Compound, Symmetry, Theory, Result
YCoC2, No. 63, DFT (r2SCAN), electric field gradient V_zz at C -2.27 ×10²¹ V/m²; η_Q(C) 0.64
Fe2Ga3, P-3m1, DFT (r2SCAN), electric field gradient V_zz at Fe 0.60 ×10²¹ V/m²; η_Q(Fe) 0.00
ZrTi2Ru, No. 123, DFT (r2SCAN), electric field gradient V_zz at Zr -2.27 ×10²¹ V/m²; η_Q(Zr) 0.00; unsigned quadrupole coupling constant (QCC) of Zr 9.64 MHz; maximum zirconium nuclear quadrupole resonance (NQR) frequency 2.89 MHz; electric field gradient V_zz at Ti 0.90 ×10²¹ V/m²; η_Q(Ti) 0.00
Th2ZrB6C3, No. 191, DFT (r2SCAN), electric field gradient V_zz at C 1.75 ×10²¹ V/m²; η_Q(C) 0.84
Hf3Ni8Ga, No. 160, DFT (r2SCAN), electric field gradient V_zz at Ga -0.20 ×10²¹ V/m²; η_Q(Ga) 0.00; unsigned quadrupole coupling constant (QCC) of Ga 0.815 MHz; maximum gallium nuclear quadrupole resonance (NQR) frequency 0.407 MHz
CrPd5As, No. 123, DFT (r2SCAN), electric field gradient V_zz at Cr -0.58 ×10²¹ V/m²; η_Q(Cr) 0.00; unsigned quadrupole coupling constant (QCC) of Cr 2.12 MHz; maximum chromium nuclear quadrupole resonance (NQR) frequency 1.06 MHz; electric field gradient V_zz at As 1.75 ×10²¹ V/m²; η_Q(As) 0.00
LiTlCdSe3, No. 8, r2SCAN+rVV10, electric field gradient V_zz at Cd -2.69 ×10²¹ V/m²; η_Q(Cd) 0.75
Sc3Mn2RhSi3, No. 38, DFT (r2SCAN), electric field gradient V_zz at Mn -3.37 ×10²¹ V/m²; η_Q(Mn) 0.13; unsigned quadrupole coupling constant (QCC) of Mn 26.9 MHz; maximum manganese nuclear quadrupole resonance (NQR) frequency 8.04 MHz; electric field gradient V_zz at Rh -1.10 ×10²¹ V/m²; η_Q(Rh) 0.36
KOH, Cmc21, DFT (r2SCAN), electric field gradient V_zz at K 1.30 ×10²¹ V/m²; η_Q(K) 0.31; unsigned quadrupole coupling constant (QCC) of K 1.89 MHz; maximum potassium nuclear quadrupole resonance (NQR) frequency 0.959 MHz; electric field gradient V_zz at O 12.1 ×10²¹ V/m²; η_Q(O) 0.05
Sc4PTe3, No. 65, DFT (r2SCAN), electric field gradient V_zz at P -0.81 ×10²¹ V/m²; η_Q(P) 0.04
AgP2, P21/c, DFT (r2SCAN), electric field gradient V_zz at Ag -7.28 ×10²¹ V/m²; η_Q(Ag) 0.53
Sb3NS3, P63/m, r2SCAN+rVV10, electric field gradient V_zz at Sb -30.0 ×10²¹ V/m²; η_Q(Sb) 0.16; unsigned quadrupole coupling constant (QCC) of Sb 394 MHz; maximum antimony nuclear quadrupole resonance (NQR) frequency 118 MHz; electric field gradient V_zz at N -5.35 ×10²¹ V/m²; η_Q(N) 0.00